Calculated properties

Calculations on In₂Sc₃N₅ (#166) with BEEF-vdW yield a unit cell volume (hexagonal axes) of 365.9 Å³ and a number of formula units Z of 3.
Calculations on PbIn₂Br₆ (#146) with PET-OMat-S+D3(BJ) (machine-learned potential) yield a unit cell volume (hexagonal axes) of 964.7 Å³, a number of formula units Z of 3 and a volume per atom of 35.73 Å³.
Calculations on Zr₄CN₃ (#65) with PET-OMAD-S (machine-learned potential) yield a unit cell volume of 192.3 Å³ and a number of atoms in the cell of 16.
With r²SCAN+U, we obtain for SnFe₃Sr₄O₁₂ (#148) a unit cell volume (hexagonal axes, Z = 6) of 1434 Å³.
With GGA-PBEsol, we obtain for GaN (P-6m2) a unit cell volume (2 atoms) of 19.92 Å³.
With BEEF-vdW, we obtain for RuSrAs (#129) a unit cell volume of 156.0 Å³, a number of atoms in the cell of 6 and a volume per atom of 26.00 Å³.
With HSE12, we obtain for Ti₆N (#65) a unit cell volume (Z = 2) of 209.7 Å³.
With HSE, we obtain for K₃SbO₄ (#218) a unit cell volume (16 atoms) of 334.9 Å³ and a volume per atom of 20.93 Å³.